Calculated properties

With r2SCAN meta-GGA, we obtain for Ca3Sc5N7 [R3m] a cell volume V (hexagonal axes) of 608.4 Å³ and a number of formula units Z of 3.